First-principles data

* Tl2TiI6O18 (R-3): r2SCAN 298 K rms displacement ⟨u_c²⟩^(1/2) of thallium atoms 0.161 Å, u_rms,⊥c(Tl, 298 K) 0.156 Å, 298 K rms displacement ⟨u_c²⟩^(1/2) of titanium atoms 0.112 Å, u_rms,⊥c(Ti, 298 K) 0.102 Å, 298 K rms displacement ⟨u_c²⟩^(1/2) of iodine atoms 0.105 Å, u_rms,⊥c(I, 298 K) 0.102 Å
* InCa2SrO (P4/mmm): r2SCAN+rVV10 ΔE_f -1.55 eV atom⁻¹
* BaIn2GaSn (Imm2): r2SCAN Ga 4s electron count per atom (filled states) 1.4, barycentre of the filled part of the Ga 4s band referenced to the Fermi energy -5.71 eV, Ga 4p electron count per atom (filled states) 2.1, barycentre of the filled part of the Ga 4p band referenced to the Fermi energy -3.00 eV, Sn 5s electron count per atom (filled states) 1.3, barycentre of the filled part of the Sn 5s band referenced to the Fermi energy -7.74 eV
* Nb2O5 (P212121): r2SCAN slope of E_g versus pressure 73.8 meV/GPa, theoretical bandgap volume deformation potential α_V -4.00 eV, theoretical slope of the minimum direct gap vs. ln(V/V_0) -4.34 eV, incompressibility K 54.3 GPa